Calculated properties

Compound	Space group	Theory	Result
lutetium carbodiimide	R32, no. 155	r²SCAN+rVV10	bulk elastic modulus 91 GPa
ZrNb2B6	P6/mmm	GGA-PBE	bulk elastic modulus 271 GPa
Mn(OH)3·H2O	Pc, no. 7	r²SCAN	calculated minimum direct band gap 1.43 eV
AlIn2As3	P3m1, no. 156	GGA-PBEsol	calculated bandgap energy 0.2 eV